DFT results

1. Ag2Ga2TeSe3 (C2): HSE06 hybrid DFT mean distance from Ga to its 4 nearest neighbours 2.480 Å